Computed values

[DFT-HSE06] cubic Zn2Zr3O8 (P4332): unit cell volume (52 atoms) = 667.7 Å³, volume per atom = 12.84 Å³
[PET-MAD-S 1.6 (machine-learned potential)] NiAs-type SnCu (P63/mmc): unit cell volume = 75.04 Å³, number of formula units Z = 2, volume per atom = 18.76 Å³
[PBE+D3(BJ)] ZrSSe (P3m1): unit cell volume (Z = 1) = 69.26 Å³, volume per atom = 23.09 Å³
[DFT (LDA)] trigonal Hf2SSe2Te (P3m1): unit cell volume = 142.5 Å³, number of formula units Z = 1
[DFT-PBEsol] orthorhombic Sc2ZrPd2Pt (Immm): unit cell volume (12 atoms) = 219.7 Å³, volume per atom = 18.31 Å³
[r2SCAN+rVV10] Cu3Sn2Sb (P63/mmc): unit cell volume = 223.0 Å³, number of atoms in the cell = 12, volume per atom = 18.58 Å³
[MACE-MPA-0 (machine-learned potential)] tetragonal HoIr2Sn2 (I4/mmm): unit cell volume (10 atoms) = 212.0 Å³
[PBE0] cubic UAl3 (uranium trialuminide) (Pm-3m): unit cell volume (4 atoms) = 78.84 Å³
[DFT-HSE06] tetragonal BaAuSi3 (I4mm): unit cell volume (Z = 2) = 204.2 Å³, volume per atom = 20.42 Å³
[DFT-HSE06] orthorhombic ReNiB2 (Amm2): unit cell volume = 71.74 Å³, number of atoms in the cell = 8, volume per atom = 8.968 Å³
[rev-vdW-DF2] monoclinic PbSnS2 (C2/m): unit cell volume (16 atoms) = 407.6 Å³
[DFT-r2SCAN] monoclinic Li5Mo7N12 (C2/m): unit cell volume = 455.0 Å³, number of atoms in the cell = 48
[rVV10] Rb2LiNF6 (Fm-3m): unit cell volume = 525.5 Å³, number of atoms in the cell = 40, volume per atom = 13.14 Å³
[r2SCAN+rVV10] orthorhombic MgGa2GeN4 (Pmn21): unit cell volume (Z = 2) = 184.2 Å³, volume per atom = 11.51 Å³
[PET-OMat-S (machine-learned potential)] Sc4SiPS2 (Cccm): unit cell volume (Z = 4) = 600.0 Å³
[r2SCAN+rVV10] monoclinic InTe2 (Cc): unit cell volume (24 atoms) = 829.9 Å³
[PET-OMat-S (machine-learned potential)] MnFe3 (P4/mmm): unit cell volume = 44.93 Å³, number of formula units Z = 1
[DFT-PBEsol] cubic NbRh3 (Pm-3m): unit cell volume = 56.80 Å³, number of atoms in the cell = 4
[DFT-r2SCAN] monoclinic Zr5TiN2 (P2/m): unit cell volume = 279.8 Å³, number of atoms in the cell = 16
[DFT-r2SCAN] CdMg3Se4 (Cm): unit cell volume = 429.7 Å³, number of atoms in the cell = 16, volume per atom = 26.85 Å³
[rev-vdW-DF2] hexagonal ScNbN2Br2 (P-6m2): unit cell volume (Z = 1) = 109.5 Å³
[DFT-r2SCAN] tetragonal ThPSe (P4/nmm): unit cell volume = 140.7 Å³, number of formula units Z = 2
[DFT-PBEsol] monoclinic Ag5CuAu (P2/m): unit cell volume (Z = 2) = 223.2 Å³, volume per atom = 15.94 Å³
[DFT-PBEsol] orthorhombic Mg2TeO5 (Cmcm): unit cell volume (32 atoms) = 391.6 Å³
[DFT-r2SCAN] orthorhombic Ni3Be2ZnGe (Cmcm): unit cell volume (Z = 4) = 301.3 Å³, volume per atom = 10.76 Å³
[DFT-PBEsol] hexagonal WS2O (P6/mmm): unit cell volume = 270.7 Å³, number of formula units Z = 3, volume per atom = 22.56 Å³
[r2SCAN+U] trigonal CuMn2O6 (P-31m): unit cell volume = 85.05 Å³, number of formula units Z = 1, volume per atom = 9.450 Å³
[PET-OMat-S (machine-learned potential)] monoclinic TiW4 (C2/m): unit cell volume = 161.0 Å³, number of formula units Z = 2, volume per atom = 16.10 Å³
[MACE-MPA-0 (machine-learned potential)] monoclinic Si2SO3 (C2): unit cell volume = 198.5 Å³, number of formula units Z = 2, volume per atom = 16.54 Å³
[DFT-r2SCAN] tetragonal SrMg2Ga (P4/nmm): unit cell volume = 218.0 Å³, number of formula units Z = 2
[DFT-r2SCAN] RbPtF3 (Pm-3m): unit cell volume (5 atoms) = 83.50 Å³
[MS0] BaSnO2 (Pmmn): unit cell volume = 198.9 Å³, number of atoms in the cell = 8